r²SCAN run on Fe3Si2W in P4/mmm finished: unit-cell volume (Z = 1) = 66.27 Å³